With r2SCAN meta-GGA, we obtain for PdPtZn (space group Cmmm) a DOS at EF with SOC of 0.42 per eV per atom.
With r2SCAN meta-GGA, we obtain for Ba₃Pd₈Bi (space group R3m) a DOS at EF with SOC of 0.53 per eV per atom.
With r2SCAN meta-GGA, we obtain for Ba2Pd6GaBi (space group C2/m) a DOS at EF with SOC of 0.46 per eV per atom.
With r2SCAN meta-GGA, we obtain for HfZrNi₂Pd₂In₂ (space group P4̄m2) a DOS at EF with SOC of 0.67 per eV per atom.
Calculations on Gd₃Pt₅ (space group P6̄2m) with r2SCAN meta-GGA yield a DOS at EF with SOC of 0.39 per eV per atom.
Calculations on Fe₇PtN₂ (space group Fm3̄m) with r2SCAN meta-GGA yield a DOS at EF with SOC of 0.40 per eV per atom and an E_coh (SOC) of 4.83 eV per atom.
Calculations on ZrPtAg (space group I4mm) with r2SCAN meta-GGA yield a DOS at EF with SOC of 0.37 per eV per atom.
With r2SCAN+U, we obtain for Yb₂CoIrO₆ (space group C2/m) a DOS at EF with SOC of 0.75 per eV per atom.
With r2SCAN meta-GGA, we obtain for BaCu₂Sb₂ (space group P4/nmm) a DOS at EF with SOC of 0.32 per eV per atom.
With r2SCAN meta-GGA, we obtain for PtAuZn₆ (space group C2/m) a DOS at EF with SOC of 0.24 per eV per atom.
Calculations on VPd₄Pt₄ (space group I4/mmm) with r2SCAN meta-GGA yield a DOS at EF with SOC of 1.19 per eV per atom.
Calculations on Ti₅RuIr₄ (space group P4/mmm) with r2SCAN meta-GGA yield a DOS at EF with SOC of 0.91 per eV per atom and an E_coh (SOC) of 6.34 eV per atom.
With r2SCAN meta-GGA, we obtain for TaNiRuRh (space group Pmmm) a DOS at EF with SOC of 0.75 per eV per atom and an E_coh (SOC) of 6.27 eV per atom.
Calculations on Ta₃NbMoS₁₀ (space group R3m) with r2SCAN+rVV10 yield a DOS at EF with SOC of 0.13 per eV per atom.
With r2SCAN meta-GGA, we obtain for ScPdPtAu (space group I-4m2) a DOS at EF with SOC of 0.32 per eV per atom.
With r2SCAN+rVV10, we obtain for NiInZrTe₃ (space group P2₁/m) a DOS at EF with SOC of 0.41 per eV per atom.
Calculations on plutonium monotelluride (PuTe) (space group Fm3̄m) with r2SCAN+rVV10 yield a DOS at EF with SOC of 1.00 per eV per atom.
With r2SCAN meta-GGA, we obtain for La₅Ir₆In₁₁ (space group Cmmm) a DOS at EF with SOC of 0.44 per eV per atom.
With r2SCAN meta-GGA, we obtain for EuOsRhB₂ (space group F222) a DOS at EF with SOC of 0.89 per eV per atom.
Calculations on CoIr (space group P-6m2) with r2SCAN meta-GGA yield a DOS at EF with SOC of 0.83 per eV per atom and an E_coh (SOC) of 5.51 eV per atom.
Calculations on GeTe (space group R-3m) with r2SCAN+rVV10 yield a DOS at EF with SOC of 0.06 per eV per atom.
With r2SCAN meta-GGA, we obtain for Cu6SnGe (space group P-6m2) a DOS at EF with SOC of 0.25 per eV per atom.
With r2SCAN meta-GGA, we obtain for BaNi₃Au₂ (space group P6/mmm) a DOS at EF with SOC of 0.71 per eV per atom.
With r2SCAN+rVV10, we obtain for La₄Sb₂AsP (space group P2/m) a DOS at EF with SOC of 0.07 per eV per atom.
Calculations on BaPdPtGa (space group R3m) with r2SCAN meta-GGA yield a DOS at EF with SOC of 0.46 per eV per atom.
With r2SCAN meta-GGA, we obtain for Ho₃Ir (space group Pnma) a DOS at EF with SOC of 0.78 per eV per atom.
Calculations on Ag₃AuI₈ (space group C2/m) with r2SCAN+rVV10 yield a DOS at EF with SOC of 0.60 per eV per atom.
With r2SCAN+rVV10, we obtain for Zr₃BiTe (space group P2₁/m) a DOS at EF with SOC of 0.57 per eV per atom.
Calculations on CaIr₂Al₃ (space group Cmcm) with r2SCAN meta-GGA yield a DOS at EF with SOC of 0.41 per eV per atom and an E_coh (SOC) of 5.08 eV per atom.
Calculations on La₃ZnSn₂ (space group Pnma) with r2SCAN meta-GGA yield a DOS at EF with SOC of 0.39 per eV per atom.
Calculations on Au2GaSn8 (space group C2/m) with r2SCAN meta-GGA yield a DOS at EF with SOC of 0.39 per eV per atom.
Calculations on LiSc₃I₈ (space group R3̄m) with r2SCAN+rVV10 yield a DOS at EF with SOC of 0.26 per eV per atom.